Calculated properties

## In2Ga2B2AsSb5 in Pmm2, at 4.5 GPa
r2SCAN results
longest Ga bond length in the first coordination shell: 2.579 angstrom
volume change: -6.060 %

## In2Ga2Se3Te in Cm, +2% biaxial strain in the (100) plane
r²SCAN+D3(BJ) results
longest Ga bond length in the first coordination shell: 2.670 angstrom
out-of-plane strain normal to (100): -1.437 %